Simulation summary

Formula & Space group & Method & Result \\
\hline
CaCd2 & #227 & r²SCAN & volume of the unit cell (Z = 8) 601.4 Å³ \\
NaLa2Ga3GeAs4O2 & #11 & HSE06 & volume of the unit cell (Z = 2) 570.4 Å³ \\
Ru2Pt & #12 & SevenNet-l3i5 (machine-learned potential) & volume of the unit cell 173.5 Å³; number of formula units Z 4 \\
ScAgW2O8 & #119 & HSE06 & volume of the unit cell (24 atoms) 335.0 Å³ \\
clinoenstatite (MgSiO3) & #14 & rigid-ion Morse (force field) & volume of the unit cell (40 atoms) 429.2 Å³; volume per atom 10.73 Å³ \\
MgZrRhIn & #216 & LDA+SOC & volume of the unit cell (16 atoms) 273.5 Å³; volume per atom 17.09 Å³ \\
AlTiTaN4 & Pmc21 & r²SCAN & volume of the unit cell (Z = 2) 135.9 Å³ \\
Hf3PdGe3 & #12 & r²SCAN & volume of the unit cell (Z = 4) 496.2 Å³; volume per atom 17.72 Å³ \\
YPd2Cu2Ag & Imm2 & r²SCAN & volume of the unit cell (Z = 2) 193.9 Å³ \\